DFT results

r2SCAN+rVV10 predicts that monoclinic Li<sub>3</sub>CoTa<sub>2</sub>O<sub>8</sub> [C2/m, #12] has a cell volume per atom of 10.4 Å³ per atom.